DFT results

With r2SCAN meta-GGA, we obtain for VFe4Ir [C2/m, monoclinic] a density of states at the Fermi level with spin-orbit coupling of 0.57 per eV per atom and a binding energy per atom relative to free atoms (SOC included) of 5.08 eV per atom.
With r2SCAN meta-GGA, we obtain for Pd2AlSn [P4/mmm] a density of states at the Fermi level with spin-orbit coupling of 0.25 per eV per atom.
Calculations on Ta4GaGe [P4/mcc, tetragonal] with r2SCAN meta-GGA yield a density of states at the Fermi level with spin-orbit coupling of 0.50 per eV per atom.
Calculations on BaAu6Ga2Ge2 [P-1, triclinic] with r2SCAN meta-GGA yield a density of states at the Fermi level with spin-orbit coupling of 0.33 per eV per atom.
With r2SCAN meta-GGA, we obtain for V2WCr [P4/mmm, tetragonal] a density of states at the Fermi level with spin-orbit coupling of 0.88 per eV per atom and a binding energy per atom relative to free atoms (SOC included) of 5.09 eV per atom.
With r2SCAN meta-GGA, we obtain for Fe3Ni6Ir [P2_1/m, monoclinic] a density of states at the Fermi level with spin-orbit coupling of 0.69 per eV per atom and a binding energy per atom relative to free atoms (SOC included) of 4.83 eV per atom.
Calculations on Ca3AuAl3 [C2/m, monoclinic] with r2SCAN meta-GGA yield a density of states at the Fermi level with spin-orbit coupling of 0.65 per eV per atom.
Calculations on HfTi2Ge [Cmcm, orthorhombic] with r2SCAN meta-GGA yield a density of states at the Fermi level with spin-orbit coupling of 0.70 per eV per atom.
With r2SCAN meta-GGA, we obtain for IrSe2 [C2/m, monoclinic] a density of states at the Fermi level with spin-orbit coupling of 0.23 per eV per atom.
With r2SCAN meta-GGA, we obtain for CuMnTe3 [P-1] a density of states at the Fermi level with spin-orbit coupling of 0.54 per eV per atom.
With r2SCAN meta-GGA, we obtain for Sr3AgAu2 [Cmmm] a density of states at the Fermi level with spin-orbit coupling of 0.69 per eV per atom.
With r2SCAN meta-GGA, we obtain for Cu3Au-type Pt3In a density of states at the Fermi level with spin-orbit coupling of 0.70 per eV per atom.